Computed values

Crystal & Space group & Method & Result \\
\hline
Sr$_3$GeSe$_4$ & Pmn2$_1$ & r²SCAN+rVV10 & ∂E$_g$/∂p -57.3 meV/GPa; theoretical change in band gap per unit volumetric strain 2.38 eV; theoretical logarithmic volume derivative of the minimum direct bandgap 2.31 eV; K 41.6 GPa \\
Ba4Y2Fe2O11 & Pmc21 & r²SCAN+U & ∂E$_g$/∂p -24.4 meV/GPa; theoretical change in band gap per unit volumetric strain 2.44 eV; theoretical logarithmic volume derivative of the minimum direct bandgap -1.61 eV; d ln μ/d ln V of the magnetic moment μ 0.16; K 99.9 GPa \\
silver disilicate (Ag$_6$Si$_2$O$_7$) & C2/m & r2SCAN & ∂E$_g$/∂p 2.1 meV/GPa; theoretical change in band gap per unit volumetric strain -0.17 eV; theoretical logarithmic volume derivative of the minimum direct bandgap -0.17 eV; K 84.5 GPa \\
ordered K$_2$ZnGe$_{0.5}$Si$_{0.5}$ & Amm2 & r2SCAN & ∂E$_g$/∂p -41.4 meV/GPa; theoretical change in band gap per unit volumetric strain 0.78 eV; theoretical logarithmic volume derivative of the minimum direct bandgap 1.11 eV; K 18.7 GPa \\
cubic Ca$_3$AsN & - & r2SCAN & ∂E$_g$/∂p -23.6 meV/GPa; theoretical change in band gap per unit volumetric strain 1.57 eV; theoretical logarithmic volume derivative of the minimum direct bandgap 1.57 eV; K 66.4 GPa \\
ordered Cd$_{0.5}$Zn$_{0.5}$Se & Cm & r²SCAN+rVV10 & ∂E$_g$/∂p 47.5 meV/GPa; theoretical change in band gap per unit volumetric strain -2.87 eV; theoretical logarithmic volume derivative of the minimum direct bandgap -2.87 eV; K 60.4 GPa \\
scheelite-type potassium metaperiodate & - & r2SCAN & ∂E$_g$/∂p -7.0 meV/GPa; theoretical change in band gap per unit volumetric strain 0.18 eV; theoretical logarithmic volume derivative of the minimum direct bandgap 0.24 eV; K 26.1 GPa \\
VBiSrO$_5$ & P-1 & r2SCAN & ∂E$_g$/∂p -42.4 meV/GPa; theoretical change in band gap per unit volumetric strain 1.64 eV; theoretical logarithmic volume derivative of the minimum direct bandgap 2.65 eV; K 38.7 GPa \\
PbBAsO$_5$ & P3$_1$ & r2SCAN & ∂E$_g$/∂p 6.7 meV/GPa; theoretical change in band gap per unit volumetric strain -0.60 eV; K 89.5 GPa \\
FeBaN$_2$ & Cmce & r2SCAN & ∂E$_g$/∂p -7.2 meV/GPa; theoretical change in band gap per unit volumetric strain 0.63 eV; theoretical logarithmic volume derivative of the minimum direct bandgap 1.25 eV; d ln μ/d ln V of the magnetic moment μ 0.47; K 87.6 GPa \\
ScMnO$_3$ & P6$_3$cm & r²SCAN+U & ∂E$_g$/∂p 8.3 meV/GPa; theoretical change in band gap per unit volumetric strain -1.54 eV; theoretical logarithmic volume derivative of the minimum direct bandgap -1.54 eV; d ln μ/d ln V of the magnetic moment μ 0.31; K 186 GPa \\
CuGdBaSe$_3$ & Cmcm & r²SCAN+rVV10 & ∂E$_g$/∂p -24.1 meV/GPa; theoretical change in band gap per unit volumetric strain 1.24 eV; theoretical logarithmic volume derivative of the minimum direct bandgap 0.10 eV; d ln μ/d ln V of the magnetic moment μ 0.01; K 51.7 GPa \\